First-principles data

According to r²SCAN, Mg2Pt [I4/mcm] has a perceptual lightness L* of 86, an a* (CIELAB colour) of -4, a b* coordinate in CIELAB colour space of 11 and a C* (CIELAB color) of 12. According to r²SCAN, La4Pd12Ga [Im-3m, no. 229] has a perceptual lightness L* of 74, an a* (CIELAB colour) of -1, a b* coordinate in CIELAB colour space of -2 and a C* (CIELAB color) of 2. At the r²SCAN level, Sr2MgNbO6 [Fm-3m] shows a perceptual lightness L* of 31, an a* (CIELAB colour) of -3, a b* coordinate in CIELAB colour space of -10 and a C* (CIELAB color) of 11. According to r²SCAN+rVV10, Eu3GaP3 [Cmce] has a perceptual lightness L* of 62, an a* (CIELAB colour) of 0.00, a b* coordinate in CIELAB colour space of -2 and a C* (CIELAB color) of 2. According to r²SCAN, PbTaS2 [P63/mmc, no. 194] has a perceptual lightness L* of 67, an a* (CIELAB colour) of 0.00, a b* coordinate in CIELAB colour space of -1 and a C* (CIELAB color) of 1. At the r²SCAN level, SrMg2Rh2B [P4/mmm] shows a perceptual lightness L* of 68, an a* (CIELAB colour) of 0.00, a b* coordinate in CIELAB colour space of -3 and a C* (CIELAB color) of 3. According to r²SCAN, C15 YFe2 [Fd-3m, no. 227] has a perceptual lightness L* of 81, an a* (CIELAB colour) of -1, a b* coordinate in CIELAB colour space of 9 and a C* (CIELAB color) of 9. At the r²SCAN level, Mg2GaSi [Amm2, no. 38] shows a perceptual lightness L* of 77, an a* (CIELAB colour) of -4, a b* coordinate in CIELAB colour space of -10 and a C* (CIELAB color) of 11. According to r²SCAN, Sc3Ir2Ga3 [P-62m, no. 189] has a perceptual lightness L* of 80, an a* (CIELAB colour) of 3, a b* coordinate in CIELAB colour space of 6 and a C* (CIELAB color) of 7. According to r²SCAN, LaCuAlGe2 [I-4m2, no. 119] has a perceptual lightness L* of 79, an a* (CIELAB colour) of 0.00, a b* coordinate in CIELAB colour space of 4 and a C* (CIELAB color) of 4. At the r²SCAN level, SrRhZnSn2 [P4/nmm, no. 129] shows a perceptual lightness L* of 81, an a* (CIELAB colour) of -3, a b* coordinate in CIELAB colour space of 12 and a C* (CIELAB color) of 13. According to r²SCAN, Sc3Ni3Zn [Cmcm, no. 63] has a perceptual lightness L* of 77, an a* (CIELAB colour) of 1, a b* coordinate in CIELAB colour space of 1 and a C* (CIELAB color) of 1. At the r²SCAN level, CuAgAl [C2/m, no. 12] shows a perceptual lightness L* of 83, an a* (CIELAB colour) of -2, a b* coordinate in CIELAB colour space of 0.00 and a C* (CIELAB color) of 2. At the r²SCAN level, Sr2NiPt2 [Immm, no. 71] shows a perceptual lightness L* of 74, an a* (CIELAB colour) of 0.00, a b* coordinate in CIELAB colour space of 2 and a C* (CIELAB color) of 2. According to r²SCAN+rVV10, TeSe [Pmmn, no. 59] has a perceptual lightness L* of 70, an a* (CIELAB colour) of -2, a b* coordinate in CIELAB colour space of 6 and a C* (CIELAB color) of 6. According to r²SCAN, MgNb4Pt5 [P4/mmm, no. 123] has a perceptual lightness L* of 83, an a* (CIELAB colour) of -1, a b* coordinate in CIELAB colour space of 7 and a C* (CIELAB color) of 7. According to r²SCAN, Sc3Pt2Ga9 [Immm, no. 71] has a perceptual lightness L* of 80, an a* (CIELAB colour) of 1, a b* coordinate in CIELAB colour space of 0.00 and a C* (CIELAB color) of 1. At the r²SCAN level, TiRu3Ga2 [P4/mmm] shows a perceptual lightness L* of 75, an a* (CIELAB colour) of -3, a b* coordinate in CIELAB colour space of -5 and a C* (CIELAB color) of 6. At the r²SCAN level, SrLaMg6 [Amm2, no. 38] shows a perceptual lightness L* of 85, an a* (CIELAB colour) of -1, a b* coordinate in CIELAB colour space of 10 and a C* (CIELAB color) of 10. At the r²SCAN level, YInAl2 [P4/mmm] shows a perceptual lightness L* of 86, an a* (CIELAB colour) of -4, a b* coordinate in CIELAB colour space of 0.00 and a C* (CIELAB color) of 4. At the r²SCAN level, Ca2Cu3Al [P63/mmc, no. 194] shows a perceptual lightness L* of 85, an a* (CIELAB colour) of -2, a b* coordinate in CIELAB colour space of 7 and a C* (CIELAB color) of 7. At the r²SCAN level, NbRhPd2 [I4/mmm, no. 139] shows a perceptual lightness L* of 83, an a* (CIELAB colour) of 0.00, a b* coordinate in CIELAB colour space of -2 and a C* (CIELAB color) of 2. According to r²SCAN, Mg2NiIn [P63/mmc, no. 194] has a perceptual lightness L* of 79, an a* (CIELAB colour) of 4, a b* coordinate in CIELAB colour space of -5 and a C* (CIELAB color) of 6. At the r²SCAN level, Mg2PdAu4Zn [P4/mmm, no. 123] shows a perceptual lightness L* of 85, an a* (CIELAB colour) of 2, a b* coordinate in CIELAB colour space of 2 and a C* (CIELAB color) of 3. At the r²SCAN level, Zr2Au [I4/mmm] shows a perceptual lightness L* of 80, an a* (CIELAB colour) of 4, a b* coordinate in CIELAB colour space of -3 and a C* (CIELAB color) of 5. According to r²SCAN, FeRuRhGe [F-43m, no. 216] has a perceptual lightness L* of 78, an a* (CIELAB colour) of 3, a b* coordinate in CIELAB colour space of -5 and a C* (CIELAB color) of 6. According to r²SCAN, LaIr2SnAs [P4/nmm, no. 129] has a perceptual lightness L* of 71, an a* (CIELAB colour) of 3, a b* coordinate in CIELAB colour space of -1 and a C* (CIELAB color) of 3. At the r²SCAN level, NiPt3Ag2 [P-3m1] shows a perceptual lightness L* of 83, an a* (CIELAB colour) of 2, a b* coordinate in CIELAB colour space of 7 and a C* (CIELAB color) of 8. At the r²SCAN level, MgPd8Cu2 [C2/m] shows a perceptual lightness L* of 84, an a* (CIELAB colour) of 0.00, a b* coordinate in CIELAB colour space of 4 and a C* (CIELAB color) of 4. At the r²SCAN+rVV10 level, BiPtTe [P3m1, no. 156] shows a perceptual lightness L* of 82, an a* (CIELAB colour) of -3, a b* coordinate in CIELAB colour space of -4 and a C* (CIELAB color) of 5. At the r²SCAN level, Zr6Si2P [P-62m, no. 189] shows a perceptual lightness L* of 79, an a* (CIELAB colour) of 3, a b* coordinate in CIELAB colour space of 14 and a C* (CIELAB color) of 14. According to r²SCAN+rVV10, Sr2In3Bi3 [Pmmm, no. 47] has a perceptual lightness L* of 89, an a* (CIELAB colour) of 0.00, a b* coordinate in CIELAB colour space of 1 and a C* (CIELAB color) of 1.